Simulation summary

1. cubic Ca3NTe (space group Pm-3m, no. 221): r2SCAN spin polarisation at Fermi level 1 %
2. Eu2AsI (space group R-3m): r2SCAN+rVV10 band centre from the Fermi level (filled shells, As 4p) -2.17 eV, electrons per atom (filled shells, I 5p) 5.2, band centre from the Fermi level (filled shells, I 5p) -5.19 eV
3. orthorhombic NiSc4Si8 (space group Pmm2, no. 25): r2SCAN mean interband ε2 from 800 to 2500 nm 34
4. monoclinic Ga2Ag2Te3Se (space group C2, no. 5), Te_Se, in the growth environment that most promotes this defect: r2SCAN+rVV10 with HSE06 band edges formation energy with Fermi level in mid gap -0.01 eV
5. hexagonal Al5InSrBa4 (space group P-6m2, no. 187): r2SCAN volume 32.3 Å³/atom
6. quartz (SiO2) (space group P3_221, no. 154), As_Si-v_O: HSE06 (remark: shallow levels aren't counted) lowest stable charge -1 e
7. Ag2InGaTe4 (space group I-4), Ga vacancy: r2SCAN+rVV10 with HSE06 band edges (remark: further charges may be stable) zero phonon line (hole capture at charge -3) 0.69 eV, relaxation energy (hole capture at charge -3) 0.05 eV, emission peak if radiative (hole capture at charge -3) 0.63 eV, emission width at 300 K (hole capture at charge -3) 0.12 eV
8. rhombohedral Mo2Ti3 (space group R-3m, no. 166), -1% equibiaxial strain in (0001): MACE-MPA-0 (machine-learned potential) lowest optical phonon at the zone centre (negative if imaginary) 167.2 cm⁻¹
9. orthorhombic Sc2BaS4 (101) surface (space group Pnma, no. 62): r2SCAN surface energy 0.75 J/m2
10. tetragonal SnIn4Sb2Se (space group I-42m, no. 121): SCAN+rVV10 (remark: doubtful: it includes the strain energy of another functional's geometry) formation energy -0.21 eV/atom
11. AgPbBiSe3 (space group P21/m): r2SCAN+rVV10 mean Bader basin volume (Ag) 18.9 Å³, mean Bader basin volume (Pb) 25.4 Å³, mean Bader basin volume (Bi) 23.1 Å³, mean Bader basin volume (Se) 30.6 Å³
12. TlY(SO4)2 (space group C2/m): r2SCAN distance to the next valence band 0.00 eV
13. trigonal Al2InAs3 (space group P3m1, no. 156): SCAN0 calculated band gap 2.46 eV
14. monoclinic ThSrCs2Se4 (space group P2/m, no. 10): r2SCAN+rVV10 quadrupole coupling size (Th) 1329 MHz, highest NQR line (Th) 357 MHz
15. trigonal RbFeS2O8 (space group P-3, no. 147), temp. 300 K: r2SCAN+U median speed (heat carriers along the worst direction) 1.7 km/s
16. rhombohedral ZnLiRb2F6 (space group R-3m, no. 166): r2SCAN Curie temperature 54 K, mean field temperature 72 K, Curie Weiss temperature 70 K, magnon bandwidth 67 meV
17. rock-salt TaC (space group Fm-3m): vdW-DF2 elastic constant C33 611 GPa, elastic constant C44 158 GPa, elastic constant C66 158 GPa; vs measured: C44 = 190 GPa (B1, single crystal, neutron data)
18. tetragonal ZnVLa2N (space group P4/mmm, no. 123): r2SCAN reflectance (450 nm) 58 %, reflectance (550 nm) 53 %, reflectance (633 nm) 52 %, reflectance (650 nm) 53 %
19. tetragonal HfGe5N8 (space group I-4, no. 82): PBEsol volume 12.0 Å³/atom
20. C4H20FO4P (space group I41/a): r2SCAN+rVV10 field gradient Vzz (C) 1.09 ×10²¹ V/m², field gradient's asymmetry (C) 0.15, field gradient Vzz (P) -0.039 ×10²¹ V/m², field gradient's asymmetry (P) 0.00, field gradient Vzz (O) -12.5 ×10²¹ V/m², field gradient's asymmetry (O) 0.84
21. monoclinic H2V2O5 (space group C2/m, no. 12): PBEsol net magnetic moment 0.22 μB/atom
22. TbErGeBr2 (space group P3m1): r2SCAN+rVV10 hole mass (in the ab plane) 0.71 m_e, hole mass (along c) 16 m_e
23. trigonal TiYSbO6 (space group P312, no. 149): r2SCAN electron Frohlich coupling 2.91, electron polaron binding 217 meV, electron polaron mass 2.2 m_e, hole Frohlich coupling 5.89, mean longitudinal polar phonon 73 meV
24. NbPt9Ga2 (space group P4/mmm): r2SCAN interband ε2 (0.5 eV) 23, interband ε2 (0.75 eV) 30, interband ε2 (1 eV) 35, interband ε2 (1.25 eV) 40, interband ε2 (1.5 eV) 36, interband ε2 (2 eV) 37